According to r²SCAN, LiTlInF6 (P312) has an electron density-of-states effective mass of 2.9 m_e, an effective conduction band density of states (300 K) of 1.2e+20 cm⁻³, a splitting between the lowest CB and the next like-spin CB of 4.02 eV, an effective hole mass of 1.6 m_e, a m*_DOS,h of 1.9 m_e and an effective density of states for holes at T = 300 K of 6.5e+19 cm⁻³.